DFT results

According to DFT-r2SCAN, TcLaSrN$_{4}$ (P2$_{1}$/m) has a mean atoms-in-molecules (AIM) charge on Sr of 1.59 e, a mean atoms-in-molecules (AIM) charge on La of 1.94 e, a mean atoms-in-molecules (AIM) charge on Tc of 1.88 e and a mean atoms-in-molecules (AIM) charge on N of -1.35 e.
According to DFT-r2SCAN, In$_{2}$PdBa (Cmcm) has a mean atoms-in-molecules (AIM) charge on Ba of 1.22 e, a mean atoms-in-molecules (AIM) charge on Pd of -0.98 e and a mean atoms-in-molecules (AIM) charge on In of -0.12 e.
At the DFT-r2SCAN level, Ta5W4Mo (P4/mmm) shows a mean atoms-in-molecules (AIM) charge on Ta of 0.67 e, a mean atoms-in-molecules (AIM) charge on W of -0.71 e and a mean atoms-in-molecules (AIM) charge on Mo of -0.53 e.
At the DFT-r2SCAN level, InBa$_{4}$Ge$_{3}$ (Pmm2) shows a mean atoms-in-molecules (AIM) charge on Ba of 1.15 e, a mean atoms-in-molecules (AIM) charge on In of -0.86 e and a mean atoms-in-molecules (AIM) charge on Ge of -1.25 e.
At the DFT-r2SCAN level, LiBH$_{4}$ (Ama2) shows a mean atoms-in-molecules (AIM) charge on Li of 0.91 e, a mean atoms-in-molecules (AIM) charge on B of 1.78 e and a mean atoms-in-molecules (AIM) charge on H of -0.67 e.
According to DFT-r2SCAN, ZnAu$_{5}$La$_{6}$ (Immm) has a mean atoms-in-molecules (AIM) charge on La of 1.45 e, a mean atoms-in-molecules (AIM) charge on Au of -1.56 e and a mean atoms-in-molecules (AIM) charge on Zn of -0.88 e.
According to r2SCAN+U, BaMn(BO3)2 (R-3) has a mean atoms-in-molecules (AIM) charge on Ba of 1.68 e, a mean atoms-in-molecules (AIM) charge on Mn of 2.11 e, a mean atoms-in-molecules (AIM) charge on B of 2.41 e and a mean atoms-in-molecules (AIM) charge on O of -1.44 e.
At the DFT-r2SCAN level, SnAu$_{5}$Ba$_{6}$ (Immm) shows a mean atoms-in-molecules (AIM) charge on Ba of 1.23 e, a mean atoms-in-molecules (AIM) charge on Au of -1.19 e and a mean atoms-in-molecules (AIM) charge on Sn of -1.42 e.
According to DFT-r2SCAN, Bi$_{2}$CoTi$_{6}$ (P-62m) has a mean atoms-in-molecules (AIM) charge on Ti of 0.97 e, a mean atoms-in-molecules (AIM) charge on Co of -2.48 e and a mean atoms-in-molecules (AIM) charge on Bi of -1.66 e.
According to DFT-r2SCAN, Ni$_{2}$MgP$_{2}$ (I4/mmm) has a mean atoms-in-molecules (AIM) charge on Mg of 1.68 e, a mean atoms-in-molecules (AIM) charge on Ni of -0.08 e and a mean atoms-in-molecules (AIM) charge on P of -0.76 e.
According to DFT-r2SCAN, Sn$_{3}$GaIn$_{2}$ (Cmmm) has a mean atoms-in-molecules (AIM) charge on In of 0.14 e, a mean atoms-in-molecules (AIM) charge on Ga of -0.07 e and a mean atoms-in-molecules (AIM) charge on Sn of -0.07 e.
According to DFT-r2SCAN, GaInZrMg (Pmmm) has a mean atoms-in-molecules (AIM) charge on Mg of 1.50 e, a mean atoms-in-molecules (AIM) charge on Zr of 0.88 e, a mean atoms-in-molecules (AIM) charge on In of -1.16 e and a mean atoms-in-molecules (AIM) charge on Ga of -1.22 e.
At the r2SCAN+U level, WTaMg$_{2}$O$_{6}$ (R3) shows a mean atoms-in-molecules (AIM) charge on Mg of 1.76 e, a mean atoms-in-molecules (AIM) charge on Ta of 3.00 e, a mean atoms-in-molecules (AIM) charge on W of 2.05 e and a mean atoms-in-molecules (AIM) charge on O of -1.43 e.
At the r2SCAN+rVV10 level, Bi$_{3}$La$_{4}$Ba$_{2}$N$_{2}$ (I4/mmm) shows a mean atoms-in-molecules (AIM) charge on Ba of 1.28 e, a mean atoms-in-molecules (AIM) charge on La of 1.54 e, a mean atoms-in-molecules (AIM) charge on Bi of -1.73 e and a mean atoms-in-molecules (AIM) charge on N of -1.78 e.
According to DFT-r2SCAN, Ca2TeO5 (C2/c) has a mean atoms-in-molecules (AIM) charge on Ca of 1.62 e, a mean atoms-in-molecules (AIM) charge on Te of 3.44 e and a mean atoms-in-molecules (AIM) charge on O of -1.33 e.
At the DFT-r2SCAN level, MnMo$_{4}$V$_{5}$ (P4/mmm) shows a mean atoms-in-molecules (AIM) charge on V of 0.63 e, a mean atoms-in-molecules (AIM) charge on Mo of -0.66 e and a mean atoms-in-molecules (AIM) charge on Mn of -0.49 e.
At the DFT-r2SCAN level, TlCsF$_{2}$ (C2/m) shows a mean atoms-in-molecules (AIM) charge on Cs of 0.89 e, a mean atoms-in-molecules (AIM) charge on Tl of 0.78 e and a mean atoms-in-molecules (AIM) charge on F of -0.83 e.
According to r2SCAN+rVV10, NaCs$_{5}$Br$_{6}$ (C2/m) has a mean atoms-in-molecules (AIM) charge on Cs of 0.83 e, a mean atoms-in-molecules (AIM) charge on Na of 0.90 e and a mean atoms-in-molecules (AIM) charge on Br of -0.84 e.
At the DFT-r2SCAN level, Ti2Bi (I4/mmm) shows a mean atoms-in-molecules (AIM) charge on Ti of 0.68 e and a mean atoms-in-molecules (AIM) charge on Bi of -1.37 e.
At the r2SCAN+U level, CoCs$_{2}$F$_{4}$ (I4/mmm) shows a mean atoms-in-molecules (AIM) charge on Cs of 0.91 e, a mean atoms-in-molecules (AIM) charge on Co of 1.53 e and a mean atoms-in-molecules (AIM) charge on F of -0.83 e.
According to r2SCAN+U, Fe$_{17}$O$_{18}$ (P-1) has a mean atoms-in-molecules (AIM) charge on Fe of 1.48 e and a mean atoms-in-molecules (AIM) charge on O of -1.40 e.
According to DFT-r2SCAN, Al$_{2}$TaSc (Pmmm) has a mean atoms-in-molecules (AIM) charge on Sc of 1.23 e, a mean atoms-in-molecules (AIM) charge on Ta of -0.46 e and a mean atoms-in-molecules (AIM) charge on Al of -0.39 e.
According to DFT-r2SCAN, PtYGe (Imm2) has a mean atoms-in-molecules (AIM) charge on Y of 1.78 e, a mean atoms-in-molecules (AIM) charge on Pt of -1.50 e and a mean atoms-in-molecules (AIM) charge on Ge of -0.28 e.
According to r2SCAN+rVV10, GaHg$_{2}$AgTe$_{4}$ (I-42m) has a mean atoms-in-molecules (AIM) charge on Ag of 0.15 e, a mean atoms-in-molecules (AIM) charge on Hg of 0.17 e, a mean atoms-in-molecules (AIM) charge on Ga of 0.71 e and a mean atoms-in-molecules (AIM) charge on Te of -0.30 e.